| compound | space group | method | result | experimental value |
|---|---|---|---|---|
| YAlO3 | Pmc21 | PET-OMat-S (machine-learned potential) | lowest optical phonon at the zone centre (negative if imaginary) 113.9 cm⁻¹; mean lattice thermal conductivity at 300 K 6.977 W/(m K); mean lattice thermal conductivity at 300 K with a single isotope of each element 6.980 W/(m K) | YAlO3 (orthorhombic, Pnma): thermal conductivity 11 W/(m K) |
| Si7C | Cm | r²SCAN | lowest optical phonon at the zone centre (negative if imaginary) 104.7 cm⁻¹ | - |
| LaAg2GeSi | I4mm | GGA-PBEsol | lowest optical phonon at the zone centre (negative if imaginary) 82.08 cm⁻¹ | - |
| PbZn2BeTe4 | P-42m | GGA-PBEsol | lowest optical phonon at the zone centre (negative if imaginary) 31.31 cm⁻¹ | - |
| Zr3Y | P-6m2 | GGA-PBEsol | lowest optical phonon at the zone centre (negative if imaginary) 57.13 cm⁻¹; resistivity from phonons at 300 K (in the basal plane) 66.69 μΩ cm; resistivity from phonons at 300 K (along c) 93.38 μΩ cm; electron-phonon coupling constant λ 0.602; electrons' mean free path at 300 K 2.902 nm | - |
| CsSiS3 | P-1 | r²SCAN | lowest optical phonon at the zone centre (negative if imaginary) 52.37 cm⁻¹; mean electronic relative permittivity 4.241; long-wavelength refractive index (mean over directions) 2.059 | - |
| Ga2AgNaS4 | I-4 | PBEsol+D3 | lowest optical phonon at the zone centre (negative if imaginary) 44.87 cm⁻¹ | - |
| BaLaAgO4 | I4mm | MACE-MPA-0 (machine-learned potential) | lowest optical phonon at the zone centre (negative if imaginary) -67.27 cm⁻¹ | - |